First-principles data

Formula, Space group, Functional, Remark, Result
HfO2, "Pc, #7", PBE0, -, magnetic moment 0.00 μB per formula unit
CsUTeO6, Imma, DFT-r2SCAN, -, total spin moment 0.00 μB per formula unit
Nb10FeBi4Sb, "I422, #97", DFT-PBE, another spin order may be lower, net moment 2.51 μB/formula unit
Ba4LaMn3O12, "R-3m, #166", r2SCAN+U, -, total spin moment per formula unit 8.24 μB